[r2SCAN meta-GGA] Ag5MnSe5 (No. 12): N(E_F) = 0.37 per eV per atom